DFT results

Q: What does r²SCAN+rVV10 give for Sr$_{2}$CaGeN (space group P4/mmm)?
A: The saturation magnetization is 0.011 T and the P(E$_{F}$) is -3 %.

Q: What does r²SCAN+U+rVV10 give for Rb$_{2}$MnI$_{6}$ (space group Fm$\bar{3}$m)?
A: The saturation magnetization is 0.10 T and the P(E$_{F}$) is 50 %.

Task: estimate the r²SCAN+rVV10 result for Ba$_{4}$AgSe$_{3}$ (space group Pmmm).
Answer: saturation magnetization 0.013 T and P(E$_{F}$) 9 %

Q: What does r2SCAN meta-GGA give for Ba4SrRu3O12 (space group P63mc)?
A: The saturation magnetization is 0.079 T.

Q: What does r²SCAN+rVV10 give for NbVSe5 (space group P21/m)?
A: The saturation magnetization is 0.13 T and the P(E$_{F}$) is 61 %.

Q: What does r²SCAN+rVV10 give for Cs$_{2}$LiAmBr$_{6}$ (space group Fm$\bar{3}$m)?
A: The saturation magnetization is 0.21 T.

Task: estimate the r2SCAN meta-GGA result for Li2ScNpS4 (space group P2/m).
Answer: saturation magnetization 0.29 T and P(E$_{F}$) 100 %

Q: What does r2SCAN meta-GGA give for CaY$_{5}$Mg$_{6}$ (space group Immm)?
A: The saturation magnetization is 0.002 T and the P(E$_{F}$) is -4 %.

Task: estimate the r2SCAN meta-GGA result for Ba$_{2}$ZnF$_{7}$ (space group C2/c).
Answer: saturation magnetization 0.074 T and P(E$_{F}$) -100 %

Task: estimate the r2SCAN meta-GGA result for Mo5CoRh6 (space group Immm).
Answer: saturation magnetization 0.13 T and P(E$_{F}$) 3 %

Q: What does r2SCAN meta-GGA give for ZrVMn (space group Imma)?
A: The saturation magnetization is 0.067 T and the P(E$_{F}$) is 21 %.

Q: What does r2SCAN meta-GGA give for Fe$_{4}$Ni$_{15}$Al (space group P4/mmm)?
A: The saturation magnetization is 1.19 T and the P(E$_{F}$) is -49 %.

Task: estimate the r²SCAN+U result for GaCrGeO$_{6}$ (space group P4$_{2}$nm).
Answer: saturation magnetization 0.14 T and P(E$_{F}$) 100 %

Task: estimate the r²SCAN+U result for SrPb$_{2}$NpO$_{6}$ (space group R3).
Answer: saturation magnetization 0.070 T

Q: What does r²SCAN+U+rVV10 give for MnSn$_{5}$Br$_{12}$ (space group C2/m)?
A: The saturation magnetization is 0.099 T.

Task: estimate the r2SCAN meta-GGA result for Mg3NbCo8 (space group P3m1).
Answer: saturation magnetization 0.91 T and P(E$_{F}$) -47 %

Task: estimate the r2SCAN meta-GGA result for BaV$_{10}$S$_{16}$ (space group P$\bar{1}$).
Answer: saturation magnetization 0.18 T and P(E$_{F}$) 1 %

Task: estimate the r2SCAN meta-GGA result for NiRh3Ir12 (space group P4/mmm).
Answer: saturation magnetization 0.11 T and P(E$_{F}$) 2 %

Task: estimate the r2SCAN meta-GGA result for U$_{3}$VSb$_{5}$ (space group P6$_{3}$/mcm).
Answer: saturation magnetization 0.51 T and P(E$_{F}$) 65 %

Q: What does r²SCAN+U give for Magnéli phase V$_{6}$O$_{11}$?
A: The saturation magnetization is 0.54 T.

Task: estimate the r2SCAN meta-GGA result for Ni2PdS4 (space group Fd-3m).
Answer: saturation magnetization 0.026 T and P(E$_{F}$) 39 %

Task: estimate the r2SCAN meta-GGA result for La$_{2}$Rh$_{4}$GeP$_{3}$ (space group P$\bar{4}$m2).
Answer: saturation magnetization 0.047 T and P(E$_{F}$) 24 %

Task: estimate the r2SCAN meta-GGA result for Pb$_{2}$EuSbO$_{6}$ (space group R$\bar{3}$).
Answer: saturation magnetization 0.47 T

Task: estimate the r2SCAN meta-GGA result for La$_{4}$RuSi (space group C2/c).
Answer: saturation magnetization 0.031 T and P(E$_{F}$) -8 %